Calculated properties

| formula | symmetry | case | method | remark | result | measured |
|---|---|---|---|---|---|---|
| Sr2Zn2O2SeS | P3m1 | N on S's site, in the growth that favours it most | r2SCAN with HSE06 band edges | further charges may be stable | formation energy (EF = Eg/2) 1.97 eV | - |
| Ta2N | P-31m | - | r²SCAN | - | average linear thermal expansion coefficient at 300 K 5.1 ×10⁻⁶ K⁻¹; average linear CTE (300–1000 K) 5.9 ×10⁻⁶ K⁻¹; fully quasi-harmonic thermal expansion coefficient at 300 K 5.2 ×10⁻⁶ K⁻¹; mode-averaged Grüneisen parameter ⟨γ⟩ at T = 300 K 1.75; thermal pressure coefficient at 300 K 4.5 MPa/K; volumetric expansion from zero-point vibrations relative to the static lattice 0.41 % of volume | Ta2N (phase not stated): linear thermal expansion coefficient 5.2 10⁻⁶/K (293 to 1273 K, porosity 5.4%) |
| HfNi2Ga on N-terminated diamond(001) | - | - | r2SCAN with HSE06 band edges | this method failed its lab check | φBn 4.03 eV; φBp 1.27 eV | - |
| La2SnO5 | Pnma | (100) surface, ending in 2 O over LaSnO | r²SCAN | - | occupied surface-state level above the bulk VBM 0.41 eV; E_CBM − ESS (lowest unoccupied surface state) 2.60 eV; tensile surface stress τ averaged over in-plane directions 0.6 N/m | - |
| triclinic AgAuN4Te2 | P-1 | - | HSE06+D3(BJ) | doubtful | directionally averaged hole effective mass (harmonic mean) 1.814 m0 | - |
| tetragonal MnTiGeO6 | P42nm | - | r2SCAN+U | - | electron density-of-states effective mass 0.47 m0; NC (300 K) 8.1e+18 per cm³; separation between the lowest conduction band and the next one of the same spin 0.34 eV; E_CBM(opposite spin) − E_CBM 0.84 eV; hole effective mass mh* 1.7 m0; mh* (DOS) 1.1 m0 | - |
| monoclinic BaSr2Ag2 | P21/m | - | r²SCAN | - | real part of the dielectric function at 633 nm -7.7; imaginary permittivity ε″ at 633 nm 9.3 | - |
| rhombohedral LaRhCo2 | R-3m | - | SevenNet-0 (machine-learned potential) | - | lowest ω_opt(Γ) (< 0 if imaginary) 62.74 cm⁻¹ | - |
| tetragonal ZrTi2TaGe2 | P4mm | - | HSE06 | - | near-Fermi-level density of states (DOS, window half-width ≈ 0.2 eV) 0.519 states/eV per atom | - |
| Na10Be4Si4O17 | P-43m | - | HSE06 | - | calculated minimum direct band gap 6.32 eV; calculated fundamental gap including spin–orbit effects 5.88 eV | - |
| monoclinic KAuCl4 | P21/c | - | GGA-PBEsol | doubtful | directionally averaged hole effective mass (harmonic mean) 2.615 m0 | - |
| orthorhombic ZnInCrSe4 | Imma | - | r²SCAN | - | electron density-of-states effective mass 1.5 m0; NC (300 K) 4.8e+19 per cm³; separation between the lowest conduction band and the next one of the same spin 0.00 eV; hole effective mass mh* 1.0 m0; mh* (DOS) 2.6 m0; VB effective density of states at 300 K 1e+20 per cm³ | - |
| monoclinic BaTiO3 | C2/m | - | r²SCAN | - | Ti–O nearest-neighbor distance 1.78 angstrom; Ba–O nearest-neighbor distance 2.64 angstrom | - |
| trigonal BaLaIn2Sn2 | P-3m1 | - | r²SCAN | - | orbital-resolved DOS at EF for Ba 5d (eV⁻¹ per Ba atom) 0.44; orbital-resolved DOS at EF for La 5d (eV⁻¹ per La atom) 0.56; orbital-resolved DOS at EF for La 4f (eV⁻¹ per La atom) 0.077; orbital-resolved DOS at EF for In 5s (eV⁻¹ per In atom) 0.066; orbital-resolved DOS at EF for In 5p (eV⁻¹ per In atom) 0.23; orbital-resolved DOS at EF for Sn 5s (eV⁻¹ per Sn atom) 0.007 | - |
| monoclinic GaICl | C2/m | - | r2SCAN+rVV10 | - | hole band mass in a direction inclined at 8° to [100] 0.48 m0; hole effective mass perpendicular to that direction 2.2 m0 | - |
| tetragonal Fr2PbCl4 | I4/mmm | - | r2SCAN shifted to the HSE06 gap + SOC | - | long-wavelength refractive index 1.84; ion-clamped dielectric constant 3.39; n(589 nm) 1.97; optical anisotropy Δn in the long-wavelength limit 0.057; birefringence value (Δn) at λ = 589 nm 0.152; direct optical absorption onset E_onset at 1 μm⁻¹ 2.38 eV | - |